Calculated properties

hexagonal AuInO2 (space group P6_3/mmc) by MACE-MPA-0 (machine-learned potential) => cell volume V (8 atoms) 124.5 Å³, volume per atom 15.57 Å³